According to DFT (r2SCAN), Si7C (Pm) (at 5 GPa) has a longest distance from C to its first shell of neighbours of 2.054 Å and a change in volume of -4.155 %.
According to r²SCAN+D3(BJ), C7H9NO2S (P1) has a longest distance from C to its first shell of neighbours of 1.496 Å.
At the HSE06+D3 level, C20H14N2 (P-1) (at p = 1 GPa) shows a longest distance from C to its first shell of neighbours of 1.427 Å and a change in volume of -5.874 %.